First-principles data

compound  space group  case  functional  remark  result
CuAu-ordered GaAlN<sub>2</sub>  No. 115  -  r²SCAN  -  average linear thermal expansion coefficient at room temperature 3.231 ppm/K; mode-averaged Grüneisen parameter at room temperature 0.807; constant-pressure heat capacity at room temperature 64.84 J/(mol K); entropy at 298.15 K 51.20 J/(mol K)
Ga<sub>5</sub>Rh<sub>6</sub>  No. 71  -  r²SCAN  -  energy above the ground-state hull 8 meV atom⁻¹; atomisation energy per atom 4.91 eV per atom; N(E<sub>F</sub>) 0.29 per eV per atom; band-structure Sommerfeld coefficient γ<sub>band</sub> 7.6 mJ/(mol K²); ρ 10.31 g cm⁻³
GaCo<sub>3</sub>V<sub>3</sub>Ge<sub>2</sub>  No. 189  double counting: fixed, bands: pbesol, kelvin: 600  PBEsol+DMFT at 600 K with a fixed double counting  -  proportion of states on the magnetic ions at the poorer edge of the DMFT band gap, defined as 0 if the gap is absent or set by a broad band 0.00 %; electronic heat capacity coefficient by DMFT 78.3 mJ/(mol K²)
ScNiZn4  Pmma  -  r²SCAN  -  energy above the ground-state hull 39 meV atom⁻¹; atomisation energy per atom 2.73 eV per atom; N(E<sub>F</sub>) 0.41 per eV per atom; band-structure Sommerfeld coefficient γ<sub>band</sub> 5.76 mJ/(mol K²); ρ 6.74 g cm⁻³
amorphous Si20In12Te68  -  -  r2SCAN+rVV10  a learned potential made the glass  lattice vibrational entropy at room temperature 5.34 k_B per atom; vibrational zero-point energy 25.7 meV atom⁻¹
LiCaTlPb  F-43m  -  r²SCAN  -  energy above the ground-state hull 2 meV atom⁻¹; atomisation energy per atom 2.59 eV per atom; N(E<sub>F</sub>) 0.018 per eV per atom; band-structure Sommerfeld coefficient γ<sub>band</sub> 0.16 mJ/(mol K²); ρ 7.31 g cm⁻³; DFT+SOC formation energy -0.481 eV per atom
InCdMg<sub>5</sub>NaO<sub>8</sub>  No. 71  -  a learned potential, harmonic, on a structure that the potential relaxed and DFT didn't  -  ω<sub>upper</sub>/ω<sub>lower</sub> of the lowest phonon gap (MLIP, 1 if none) 1; zero-point vibrational energy (ZPVE) from a machine-learning interatomic potential 63.8 meV atom⁻¹; MLIP vibrational entropy S<sub>vib</sub> at 298 K 283 J/(mol K)
V<sub>4</sub>CrNiO<sub>12</sub>  No. 1  -  r2SCAN+U  -  constant-volume heat capacity at 50 K 50 J/(mol K); constant-volume heat capacity at 100 K 139 J/(mol K); constant-volume heat capacity at 200 K 261 J/(mol K); constant-volume heat capacity at 298 K 328 J/(mol K); constant-volume heat capacity at 600 K 407 J/(mol K); constant-volume heat capacity at 1000 K 432 J/(mol K)
Fe<sub>4</sub>Cu<sub>3</sub>NdO<sub>12</sub>  No. 204  -  r2SCAN+U  -  phonon entropy S<sub>ph</sub>(50 K) 12 J/(mol K); phonon entropy S<sub>ph</sub>(100 K) 68 J/(mol K); phonon entropy S<sub>ph</sub>(200 K) 214 J/(mol K); phonon entropy S<sub>ph</sub>(298 K) 350 J/(mol K); phonon entropy S<sub>ph</sub>(600 K) 650 J/(mol K); phonon entropy S<sub>ph</sub>(1000 K) 894 J/(mol K)
B2 PdSc  -  -  PET-OMAD-S (machine-learned potential)  -  average linear thermal expansion coefficient at room temperature 15.04 ppm/K; mode-averaged Grüneisen parameter at room temperature 2.237; constant-pressure heat capacity at room temperature 49.22 J/(mol K); entropy at 298.15 K 78.38 J/(mol K)
amorphous cobalt-zirconium-iron-boron (41 at.% Co, 20 at.% Zr, 15 at.% Fe and 24 at.% B)  -  -  r²SCAN  a learned potential made the glass  lattice vibrational entropy at room temperature 3.10 k_B per atom; vibrational zero-point energy 49.0 meV atom⁻¹
Y2Co5Ni5  Pmmm  -  r²SCAN  -  energy above the ground-state hull 40 meV atom⁻¹; atomisation energy per atom 4.77 eV per atom; N(E<sub>F</sub>) 0.67 per eV per atom; band-structure Sommerfeld coefficient γ<sub>band</sub> 19.1 mJ/(mol K²); ρ 7.78 g cm⁻³
Pt<sub>2</sub>PdNi<sub>2</sub>  No. 12  -  r²SCAN  -  energy above the ground-state hull 49 meV atom⁻¹; atomisation energy per atom 5.01 eV per atom; N(E<sub>F</sub>) 0.89 per eV per atom; band-structure Sommerfeld coefficient γ<sub>band</sub> 10.55 mJ/(mol K²); ρ 15.01 g cm⁻³; DFT+SOC formation energy -0.055 eV per atom
Ni<sub>5</sub>CoSi<sub>3</sub>  No. 38  -  a learned potential, harmonic, on a structure that the potential relaxed and DFT didn't  -  ω<sub>upper</sub>/ω<sub>lower</sub> of the lowest phonon gap (MLIP, 1 if none) 1; zero-point vibrational energy (ZPVE) from a machine-learning interatomic potential 45.0 meV atom⁻¹; MLIP vibrational entropy S<sub>vib</sub> at 298 K 224.1 J/(mol K)
Al-substituted Cu<sub>5</sub>Sn<sub>4</sub> (1 of 12 Sn sites)  -  -  r²SCAN  -  relative formation volume -5.65 %; enthalpy of formation from the elements -0.0411 eV/atom; signed distance to the convex hull of competing phases (negative if stable) 0.0310 eV/atom
Co2MnSn  Fm-3m  -  r²SCAN  -  constant-volume heat capacity at 50 K 16.8 J/(mol K); constant-volume heat capacity at 100 K 54.0 J/(mol K); constant-volume heat capacity at 200 K 84.0 J/(mol K); constant-volume heat capacity at 298 K 92.4 J/(mol K); constant-volume heat capacity at 600 K 98.0 J/(mol K); constant-volume heat capacity at 1000 K 99.2 J/(mol K)